Computed values

[HISS] TiMo2S6 (Cm), 2D slab, N = 2 layers (remark: doubtful): VBM depth below vacuum = 6.69 eV
[r2SCAN+rVV10] Sb2Te2S (Pnma), (011) surface, ending in Te over Sb, from the bulk band edges: VBM depth below vacuum = 4.99 eV
[vdW-DF3-opt2] Mg2Cd2ZnS5 (Cm), (010) surface, 8.0 Å film: VBM depth below vacuum = 6.38 eV
[r2SCAN] hexagonal Tb(OH)3 (P63/m), (10-10) surface (remark: 4f levels left out): VBM depth below vacuum = 6.00 eV
[r2SCAN] Na2LiGaAs2 (130) surface (Cmce), terminated by Na over As, Na, LiGa, As, Na and As, from the bulk band edges: VBM depth below vacuum = 3.18 eV
[HSE06] BaSrLaBiO6 (001) surface (P-1), terminated by 2 O over LaBi, from the bulk band edges: VBM depth below vacuum = 5.96 eV
[r2SCAN+U] 6H-Ba3Cr2WO9 (10-12) surface (P63/mmc), terminated by half a layer of Ba over BaO2, from the bulk band edges: VBM depth below vacuum = 3.41 eV
[r2SCAN+rVV10] TiSnO4 (100) surface (I41md): VBM depth below vacuum = 7.93 eV
[r2SCAN+U] Mg3NiO4 (100) surface (Pm-3m), terminated by MgNiO2 over Mg2O2, from the bulk band edges: VBM depth below vacuum = 5.44 eV